1. AgZnAsO4 (No. 82): r²SCAN Frohlich constant for electrons 1.86, electron polaron binding energy Ep 80 meV, polaron effective mass m*p (electron) 0.50 m₀, valence-band Fröhlich constant 5.75, mean polar LO phonon energy 42 meV
2. BaPdIn2 (Cmcm), (010) surface, ending in Ba over 2 In: r²SCAN work function Φ 2.20 eV
3. NaClF6 (No. 148): PBEsol directional harmonic mean hole mass ⟨1/mh*⟩⁻¹ 1.607 m₀, 50th-percentile optical transition energy 5.663 eV
4. Mg6FeGa2 (No. 189): r²SCAN Fe 3d orbital occupancy per atom 6.9, centre of gravity of the occupied Fe 3d states with respect to the Fermi energy -2.51 eV, Ga 4s orbital occupancy per atom 1.6, centre of gravity of the occupied Ga 4s states with respect to the Fermi energy -6.08 eV, Ga 4p orbital occupancy per atom 3.3, centre of gravity of the occupied Ga 4p states with respect to the Fermi energy -2.67 eV
5. wolframite indium orthoniobate: rVV10 single-crystal elastic constant C33 262 GPa, single-crystal elastic constant C44 65.3 GPa, single-crystal elastic constant C66 53.4 GPa
6. palladium difluoride (No. 61): HSE06 computed Eg 2.72 eV
7. C14H16Cl2N4O4 (No. 15): r2SCAN+rVV10 C 2p orbital occupancy per atom 2.6, carbon 2p band centre (filled states only, valence band top at zero) -5.38 eV, H 1s orbital occupancy per atom 0.6, hydrogen 1s band centre (filled states only, valence band top at zero) -6.16 eV, O 2p orbital occupancy per atom 4.5, oxygen 2p band centre (filled states only, valence band top at zero) -3.66 eV
8. Pnma SrH2(001) covered by Fm-3m NbN(100): r2SCAN+rVV10 (remark: this method failed a lab check: work of separation) ideal work of separation 1.18 J m-2
9. wurtzite ZnO (P63mc), -1% biaxial strain in the (10-10) plane: mBJ computed min. direct gap 2.635 eV [observed: unstrained ZnO (wurtzite, P63mc): band gap = 3.2 eV]
10. V5RuGe2 (P-4m2), -2.4% uniaxial strain along [100]: r²SCAN volume per atom 13.0 A^3/atom
11. CaIn2SnBi2 (No. 26): r2SCAN+rVV10 ε″ (interband, 3 eV) 14, ε″ (interband, 5 eV) 4.1
12. Fm-3m SnF3(100) covered by Fm-3m NaI(100): r2SCAN+rVV10 ideal work of separation 0.342 J m-2, shortest film–substrate distance 2.26 Å, interfacial dipole -0.0685 eV
13. Y7Te (Cmcm): r²SCAN N(EF) with SOC 0.72 per eV per atom
14. Cs2PaNp3O12 (P-1): r2SCAN+U computed Eg 1.86 eV
15. MoSb (P4/nmm): r2SCAN+rVV10 electric field gradient Vzz at Mo -0.77 ×10²¹ V/m², electric field gradient asymmetry η at the molybdenum nucleus 0.00, magnitude of e²qQ/h at the Mo site 0.407 MHz, frequency of the uppermost Mo NQR line 0.122 MHz, electric field gradient Vzz at Sb -14.7 ×10²¹ V/m², electric field gradient asymmetry η at the antimony nucleus 0.00
16. TaTi2S5Se (No. 156): HSE06+D3(BJ) E_form -1.34 eV atom⁻¹